- FeCo5Ge3 (space group P6_3/mcm): r²SCAN modulus of rigidity (G) 58 GPa, Young's modulus 157 GPa
- CuPt-ordered In2SbAs (space group R3m): r²SCAN modulus of rigidity (G) 25 GPa, Young's modulus 63 GPa
- TaFe4Zn (space group F-43m): r²SCAN modulus of rigidity (G) 96.6 GPa, Young's modulus 245 GPa, Poisson ratio (ν) 0.27, calculated density 10.2 g cm⁻³, hydrostatic bulk modulus 178 GPa, universal anisotropy factor A_U 0.15
- PaVO5 (space group C2/c): r²SCAN modulus of rigidity (G) 24 GPa, Young's modulus 58 GPa
- CaRh4In8 (space group I4/mmm): r²SCAN modulus of rigidity (G) 46.3 GPa, Young's modulus 122 GPa, Poisson ratio (ν) 0.31, calculated density 8.86 g cm⁻³, hydrostatic bulk modulus 109 GPa, universal anisotropy factor A_U 0.19
- Bi2O3 (space group Fd-3m): r²SCAN modulus of rigidity (G) 19 GPa, Young's modulus 47 GPa; vs experimental value: Bi2O3 (β (tetragonal)): Young's modulus 90 GPa (490 nm film on fused quartz, (021) oriented, nanoindentation)
- Er6MnTe2 (space group P-62m): r²SCAN modulus of rigidity (G) 34 GPa, Young's modulus 85 GPa
- MgIrPtB (space group Amm2): r²SCAN modulus of rigidity (G) 99.0 GPa, Young's modulus 254 GPa, Poisson ratio (ν) 0.28, calculated density 13.3 g cm⁻³, hydrostatic bulk modulus 193 GPa, universal anisotropy factor A_U 0.69
- BiMnO4 (space group I4_1md): r²SCAN+U modulus of rigidity (G) 63.1 GPa, Young's modulus 166 GPa, Poisson ratio (ν) 0.32, calculated density 7.42 g cm⁻³, hydrostatic bulk modulus 144 GPa, universal anisotropy factor A_U 2.0
- WMo3B4 (space group Imm2): r²SCAN modulus of rigidity (G) 218 GPa, Young's modulus 538 GPa, Poisson ratio (ν) 0.23, calculated density 10.4 g cm⁻³, hydrostatic bulk modulus 334 GPa, universal anisotropy factor A_U 0.08
- Ra2Pd2Au (space group Cmmm): r²SCAN modulus of rigidity (G) 13 GPa, Young's modulus 35 GPa
- Zr3Co4Ge2Si2 (space group Immm): r²SCAN modulus of rigidity (G) 110 GPa, Young's modulus 268 GPa, Poisson ratio (ν) 0.22, calculated density 7.39 g cm⁻³, hydrostatic bulk modulus 162 GPa, universal anisotropy factor A_U 0.17